Computed values

| formula | space group | case | functional | remark | result | experiment |
|---|---|---|---|---|---|---|
| SrGa2P2 | R-3m, #166 | - | r2SCAN | - | isochoric heat capacity (50 K) 30.5 J/(mol K); isochoric heat capacity (100 K) 69.5 J/(mol K); isochoric heat capacity (200 K) 104.0 J/(mol K); isochoric heat capacity (298 K) 114.5 J/(mol K); isochoric heat capacity (600 K) 122.0 J/(mol K); isochoric heat capacity (1000 K) 123.5 J/(mol K) | - |
| Si | Ia-3, #206 | under 2 GPa | PBEsol | doubtful: the cell may not be fully relaxed | entropy at 298.15 K 22.15 J/(mol K) | Si (cubic, Fd-3m) at ambient pressure: standard entropy = 4.5 cal/(mol K) |
| CoNiHfTa metallic glass (atomic ratio Co:Ni:Hf:Ta = 49:27:16:8) | - | - | r2SCAN | a learned potential made the glass | vibrational entropy at 300 K 4.01 k_B per atom; zero-point energy 32.1 meV/atom | - |
| Ce5ThN6 | C2/m | - | r2SCAN | - | energy above hull 1 meV/atom; cohesive energy 6.26 eV/atom; states at Fermi level 0.82 per eV per atom; unenhanced Sommerfeld coefficient 23.3 mJ/(mol K²); density 8.44 g/cm³; formation energy with spin-orbit coupling -1.719 eV/atom | - |
| Zn4CrSe5 | Cm, #8 | - | r2SCAN | - | energy above hull 74 meV/atom; cohesive energy 2.95 eV/atom; states at Fermi level 0.27 per eV per atom; unenhanced Sommerfeld coefficient 6.4 mJ/(mol K²); density 5.10 g/cm³ | - |
| SrSbSe2F | P4/nmm, #129 | - | r²SCAN+rVV10 | - | energy above hull 0.0 meV/atom; cohesive energy 4.12 eV/atom; states at Fermi level 0.005 per eV per atom; unenhanced Sommerfeld coefficient 0.065 mJ/(mol K²); density 5.38 g/cm³; formation energy with spin-orbit coupling -1.911 eV/atom | - |
| NaBeAs | P6_3/mmc, #194 | - | r2SCAN | - | isochoric heat capacity (50 K) 16.2 J/(mol K); isochoric heat capacity (100 K) 36.9 J/(mol K); isochoric heat capacity (200 K) 55.2 J/(mol K); isochoric heat capacity (298 K) 63.6 J/(mol K); isochoric heat capacity (600 K) 71.4 J/(mol K); isochoric heat capacity (1000 K) 73.5 J/(mol K) | - |
| a-SbSeS (atomic ratio Sb:Se:S = 40:38:22) | - | - | r²SCAN+rVV10 | a learned potential made the glass | vibrational entropy at 300 K 5.10 k_B per atom; zero-point energy 25.3 meV/atom | - |
| Pd2CuIn | P4/mmm, #123 | - | PBEsol | - | lowest optical phonon at the zone centre (negative if imaginary) 114.2 cm⁻¹; mean linear thermal expansion coefficient at 300 K 12.71 10⁻⁶/K; mean Grüneisen parameter at 300 K 2.309; heat capacity at constant pressure at 300 K 99.04 J/(mol K); entropy at 298.15 K 147.92 J/(mol K) | - |
| RuCoNiAl3 | P4mm, #99 | - | PBEsol+DMFT | - | electronic heat capacity coefficient γ 5.622 mJ/(mol K²) | - |
| Co7Ir | Fm-3m | - | r2SCAN | - | heat capacity at constant pressure at 300 K 191.2 J/(mol K); specific heat at 300 K 0.316 J/(g K); electrons part of heat capacity 4.0 J/(mol K) | - |
| Fe2PaO4 | C2/m, #12 | - | r²SCAN+U | - | energy above hull 178 meV/atom; states at Fermi level 0.04 per eV per atom; unenhanced Sommerfeld coefficient 0.70 mJ/(mol K²); density 6.90 g/cm³; formation energy with spin-orbit coupling -2.432 eV/atom | - |
| Ba2Pd4Al3 | Cmce, #64 | - | r2SCAN | - | energy above hull 142 meV/atom; cohesive energy 4.10 eV/atom; states at Fermi level 0.45 per eV per atom; unenhanced Sommerfeld coefficient 9.63 mJ/(mol K²); density 6.90 g/cm³ | - |
| Pt2HfIn | P6_3/mmc, #194 | - | r2SCAN | - | energy above hull 50 meV/atom; cohesive energy 5.96 eV/atom; states at Fermi level 0.46 per eV per atom; unenhanced Sommerfeld coefficient 4.36 mJ/(mol K²); density 15.33 g/cm³; formation energy with spin-orbit coupling -0.912 eV/atom | - |
| Ca4Rh8P7 | P21/m | - | r2SCAN | - | energy above hull 0.0 meV/atom; cohesive energy 5.09 eV/atom; states at Fermi level 0.44 per eV per atom; unenhanced Sommerfeld coefficient 19.6 mJ/(mol K²); density 6.26 g/cm³ | - |
| Mn2NiPtN | P4/mmm, #123 | - | r2SCAN | - | energy above hull 0.0 meV/atom; cohesive energy 4.86 eV/atom; states at Fermi level 0.29 per eV per atom; unenhanced Sommerfeld coefficient 3.45 mJ/(mol K²); density 10.6 g/cm³; formation energy with spin-orbit coupling -0.534 eV/atom | - |